Computed values

Sr2AgAs2 in No. 12; r²SCAN+rVV10; mean atoms-in-molecules (AIM) basin volume for Sr: 20.0 Å³; mean atoms-in-molecules (AIM) basin volume for Ag: 24.5 Å³; mean atoms-in-molecules (AIM) basin volume for As: 33.7 Å³